Computed values

Al2NP (space group P-3m1, No. 164) was studied in r2SCAN meta-GGA, where its total spin moment per formula unit equals 0.00 μB.
MoO8W3 (space group P3m1, No. 156) was studied in r2SCAN meta-GGA, where its total spin moment per formula unit equals 2.00 μB.